When Ti2O3(SO4) in I4/mcm is calculated with r²SCAN+rVV10, the total spin moment per formula unit is 0.00 μB.
We ran WC on LaCo3Al2 in P6/mmm (remark: another spin order may be lower) and found that its total spin moment per formula unit is 0.64 μB.
When NbNa2RbO4 in #121 is calculated with r2SCAN meta-GGA, the total spin moment per formula unit is 0.00 μB.
We ran r2SCAN meta-GGA on MgZnAl2O5 in P3m1 and found that its total spin moment per formula unit is 0.00 μB.
When AgRb2F6 in #12 is calculated with r2SCAN meta-GGA, the total spin moment per formula unit is 0.00 μB.
When LaCeO2Te in I4mm is calculated with DFT (PBE), the total spin moment per formula unit is 1.0 μB.
When Heusler Ga2RhLi is calculated with r²SCAN+rVV10, the total spin moment per formula unit is 0.00 μB.
When In3Mn2 in #83 is calculated with r2SCAN meta-GGA (remark: not the ground state), the total spin moment per formula unit is 8.05 μB.
When Li3Cu3MgNiO8 in R-3m is calculated with r²SCAN+U, the total spin moment per formula unit is 8.0 μB.
When RuRb2ClBr5 in #107 is calculated with r2SCAN meta-GGA (remark: another spin order may be lower), the total spin moment per formula unit is 2.00 μB.
We ran r²SCAN+rVV10 on BiCaBaF7 in #14 and found that its total spin moment per formula unit is 0.00 μB.
We ran r2SCAN meta-GGA on Ga3Co4Mn in #47 and found that its total spin moment per formula unit is 5.08 μB.